{"formula": "VPd2Au", "sg": "P4/mmm", "xc": "r²SCAN", "11 component of the elastic stiffness tensor in Voigt notation [GPa]": 265, "12 component of the elastic stiffness tensor in Voigt notation [GPa]": 97.6, "13 component of the elastic stiffness tensor in Voigt notation [GPa]": 133, "33 component of the elastic stiffness tensor in Voigt notation [GPa]": 217, "44 component of the elastic stiffness tensor in Voigt notation [GPa]": 66.5, "66 component of the elastic stiffness tensor in Voigt notation [GPa]": 27.4}
{"formula": "CdZn4Se5", "sg": "R3m", "case": "Se_i", "xc": "r2SCAN with HSE06 band edges", "zero-phonon line for electron capture in charge state +1 [eV]": 1.54, "Franck-Condon shift d_FC for capture of an electron by a center of charge +1 [eV]": 0.26, "average vibrational quantum for electron capture by a centre of charge +1 [meV]": 24, "lower limit of the Huang-Rhys parameter for electron capture at q = +1": 10.9, "classical CC-diagram barrier to nonradiative electron trapping by a defect of charge +1 [eV]": 1.58, "emission maximum assuming radiative electron capture by a center of charge +1 [eV]": 1.28}